DFT-r2SCAN run on barium iron tin oxide Ba3FeSn2O9 [P-3m1], Y dopant on a Ba site (Y(Ba)) (site 2 of 2), on 1 of 9 sublattice sites (remark: doubtful: the result may have an error that comes from the set-up or the analysis) finished: mean distance from the doped site to its 12 nearest neighbours = 2.765 Å